First-principles data

Q: What does r2SCAN+D3(BJ) give for the point defect Ge_Mo in 2H-MoSe2 (substitution level 1/8) (remark: doubtful)?
A: The calculated width of the largest electronic gap close to EF is 0.421 eV.
Measurements on undoped MoSe2 (2H, P63/mmc) find a band gap of 1.1 eV (indirect, bulk).

Task: estimate the r2SCAN+rVV10 result for Rb4Cl3F [Cmmm].
Answer: effective mass of electrons 0.45 m0

Q: What does HSE06+SOC give for n-type conduction in Nb3O6Ti [R-3]?
A: The Seebeck coefficient at 300 K and a carrier concentration of 1e+18 cm⁻³ is -694 μV K⁻¹, the Seebeck coefficient at 300 K and a carrier concentration of 1e+19 cm⁻³ is -496 μV K⁻¹, the Seebeck coefficient at 300 K and a carrier concentration of 1e+20 cm⁻³ is -300 μV K⁻¹ and the Seebeck coefficient at 300 K and a carrier concentration of 1e+21 cm⁻³ is -119 μV K⁻¹.

Task: estimate the r2SCAN result for BaZnAsF [P4/nmm].
Answer: closest Zn–As contact distance 2.58 Å and closest Ba–F contact distance 2.63 Å